{"compound": "Bi16O25", "space_group": "I-42m, no. 121", "method": "DFT (r2SCAN)", "density [g/cm³]": 9.10}
{"compound": "Co", "space_group": "Fm-3m, no. 225", "system": "(331) facet", "method": "DFT (r2SCAN)", "work function [eV]": 4.62, "experimental value": "Co (fcc, Fm-3m): work function 5 eV"}
{"compound": "C14H20Br3IN2", "space_group": "C2/c, no. 15", "method": "r2SCAN with spin–orbit coupling", "valence spin splitting [meV]": 0.00, "valence spin splitting coefficient α [eV Å]": 0.00, "conduction spin splitting [meV]": 0.00, "conduction spin splitting coefficient α [eV Å]": 0.00}
{"compound": "Be3Te8SeO16F12", "space_group": "Pm, no. 6", "method": "vdW-DF-cx", "density [g/cm³]": 4.66, "energy above competing phases [meV/atom]": 25}
{"compound": "Sr3MnTc2O9", "space_group": "C2/c, no. 15", "method": "r2SCAN+U", "largest atomic moment [μB]": 3.23, "magnetisation [T]": 0.00, "size of the spin polarisation at Fermi level [%]": 0.00}
{"compound": "AgBi2VO6", "space_group": "R3, no. 146", "method": "DFT (r2SCAN)", "field gradient Vzz (Ag) [×10²¹ V/m²]": 16.2, "field gradient's asymmetry (Ag)": 0.00, "field gradient Vzz (V) [×10²¹ V/m²]": 3.62, "field gradient's asymmetry (V)": 0.00, "quadrupole coupling size (V) [MHz]": 4.55, "highest NQR line (V) [MHz]": 0.975}
{"compound": "In5Ga4Bi2", "space_group": "C2/m", "method": "DFT (r2SCAN)", "electrons per atom (filled shells, In 5s)": 1.3, "band centre from the Fermi level (filled shells, In 5s) [eV]": -4.59, "electrons per atom (filled shells, In 5p)": 1.6, "electrons per atom (filled shells, Ga 4s)": 1.2, "band centre from the Fermi level (filled shells, Ga 4s) [eV]": -5.98, "electrons per atom (filled shells, Ga 4p)": 2.0}
{"compound": "amorphous SiAlBMgOx (Si:Al:B:Mg = 35:28:20:17)", "method": "r2SCAN+rVV10", "remark": "a learned potential made the glass; this method failed its lab check; its conductivities tend to be low", "Allen-Feldman thermal conductivity (600 K) [W/(m K)]": 1.10}
{"compound": "TiNbTe4", "space_group": "P2/m, no. 10", "method": "r2SCAN+rVV10", "mean Bader basin volume (Ti) [Å³]": 10.9, "mean Bader basin volume (Nb) [Å³]": 15.5, "mean Bader basin volume (Te) [Å³]": 35.3}
{"compound": "CoP3", "space_group": "Im-3", "method": "r2SCAN with spin–orbit coupling", "remark": "The undoped crystal's own electrons and holes change the coefficient by 10 μV/K or more up to 10¹⁹ per cm³ at 300 K, up to 10¹⁹ at 600 K and up to 10²⁰ at 900 K, and the second set's often at heavier doping and lower temperature too. Those values hang on the overlap, and on giving electrons and holes the same relaxation time. r2SCAN can close a real gap. HSE06 gives these bands a gap of 0.17 eV", "undoped Seebeck coefficient with scattering by density of states (300 K) [μV/K]": 48, "undoped Seebeck coefficient with scattering by density of states (600 K) [μV/K]": 44, "undoped Seebeck coefficient with scattering by density of states (900 K) [μV/K]": 42}
{"compound": "La4BiAsSe2", "space_group": "P2/m, no. 10", "method": "r2SCAN+rVV10", "states at the Fermi level [per eV per atom]": 0.42}
{"compound": "SrCa(CO3)2", "space_group": "Pmc21", "system": "Ca vacancy", "method": "r2SCAN with HSE06 band edges", "remark": "further charges may be stable", "unpaired electrons (charge -1)": 1, "unpaired electrons (charge -2)": 0.00}
{"compound": "BaCaGe4", "space_group": "Immm, no. 71", "method": "DFT (r2SCAN)", "mean Bader basin volume (Ba) [Å³]": 27.7, "mean Bader basin volume (Ca) [Å³]": 15.6, "mean Bader basin volume (Ge) [Å³]": 28.1}
{"compound": "Rb2PbO3", "space_group": "Cmc21, no. 36", "system": "for T = 300 K", "method": "DFT (r2SCAN)", "cubic forces at classical thermal displacements percent of harmonic": 21, "four phonon percent of heat carrying phonons scattering": 16, "tunnelling percent of conductivity": 20}
{"compound": "La2HfN2Se2", "space_group": "I4/mmm, no. 139", "method": "DFT (r2SCAN)", "distance to the next valence band [eV]": 0.00}
{"compound": "AlB2-type ZrB2", "system": "(10-10) facet, terminated by a half layer of Zr over B", "method": "DFT (r2SCAN)", "outer atoms move out from slab middle (Zr) [Å]": -0.08}
{"compound": "W2MoSe2S4", "space_group": "P-6m2, no. 187", "system": "Sm replacing W (SmW), in the growth environment that most promotes this defect", "method": "r2SCAN+rVV10 with HSE06 band edges", "remark": "further charges may be stable", "formation energy with Fermi level at valence band top (charge +1) [eV]": 5.12, "formation energy with Fermi level at valence band top (charge 0) [eV]": 4.72, "formation energy with Fermi level at valence band top (charge -1) [eV]": 5.00}
{"compound": "Nb12RuAu3", "space_group": "Pmmm, no. 47", "method": "DFT (r2SCAN)", "field gradient Vzz (Ru) [×10²¹ V/m²]": 0.54, "field gradient's asymmetry (Ru)": 0.19, "quadrupole coupling size (Ru) [MHz]": 6.03, "highest NQR line (Ru) [MHz]": 1.80}
{"compound": "beta-CsBiS2", "space_group": "P21/c", "method": "r2SCAN+rVV10", "elastic constant (C44) [GPa]": 15.0, "elastic constant (C55) [GPa]": 7.6, "elastic constant (C66) [GPa]": 8.9, "elastic constant (C15) [GPa]": -1.4, "elastic constant (C25) [GPa]": 1.2, "elastic constant (C35) [GPa]": 3.6}
{"compound": "CrB-type NbB", "space_group": "Cmcm", "method": "DFT (r2SCAN)", "bulk modulus [GPa]": 273}
{"compound": "Zr5Zn3", "space_group": "P4/mmm, no. 123", "method": "DFT (r2SCAN)", "unscreened plasma energy of free electrons [eV]": 3.27, "least unscreened plasma energy over polarisations [eV]": 2.01, "lowest plasmon [eV]": 15.52, "sunlight absorbed by an opaque piece [%]": 43, "daylight through a 10 nm film [%]": 18, "width of hyperbolic range [eV]": 0.00}
{"compound": "B2 MgPd", "system": "without spin polarization", "method": "r2SCAN+rVV10", "density [g/cm³]": 6.99, "cohesive energy [eV/atom]": 3.83, "states at Fermi level [per eV per atom]": 0.399}
{"compound": "W4Cr5", "space_group": "I4/mmm", "method": "DFT (r2SCAN)", "electrons per atom (filled shells, W 5d)": 5.0, "band centre from the Fermi level (filled shells, W 5d) [eV]": -2.98, "electrons per atom (filled shells, Cr 3d)": 5.0, "band centre from the Fermi level (filled shells, Cr 3d) [eV]": -2.35}
{"compound": "CHN5O3", "space_group": "Cc", "method": "HSE06+D3", "longest distance from O to its first shell of neighbours [Å]": 1.218}
{"compound": "Y2SnSe4", "space_group": "R-3m, no. 166", "method": "DFT (r2SCAN)", "calculated band gap [eV]": 1.42}
{"compound": "Sr3Mg2Ag7", "space_group": "R-3m, no. 166", "method": "DFT (r2SCAN)", "interband ε2 (3 eV)": 2.1, "interband ε2 (5 eV)": 4.0}
{"compound": "Ag2SnTeS2", "space_group": "Cmc21", "method": "r2SCAN+rVV10", "isochoric specific heat at 298 K [J/(g K)]": 0.269}
{"compound": "FeCoPd4", "space_group": "P4/mmm, no. 123", "method": "DFT (r2SCAN)", "mean Bader charge (Fe) [e]": 0.67, "mean Bader charge (Co) [e]": 0.49, "mean Bader charge (Pd) [e]": -0.29}
{"compound": "Bi2NiGaO6", "space_group": "R3, no. 146", "system": "(0001) facet, terminated by Ga over 3 O", "method": "DFT (r2SCAN)", "work function [eV]": 4.81}
{"compound": "CoMn2O4", "space_group": "I41/amd, no. 141", "system": "for T = 300 K", "method": "r2SCAN+U", "cubic forces at classical thermal displacements percent of harmonic": 17, "four phonon percent of heat carrying phonons scattering": 5, "tunnelling percent of conductivity": 2}
{"compound": "FeAl2B2", "space_group": "P4/mbm, no. 127", "method": "DFT (r2SCAN)", "field gradient Vzz (B) [×10²¹ V/m²]": 1.13, "field gradient's asymmetry (B)": 0.73, "quadrupole coupling size (B) [MHz]": 1.11, "highest NQR line (B) [MHz]": 0.601}
{"compound": "LaBi3Ti3O12", "space_group": "Pc, no. 7", "method": "r2SCAN, static, by perturbation theory", "largest static d for like polarisations [pm/V]": 8.99, "powder-averaged static d [pm/V]": 4.27}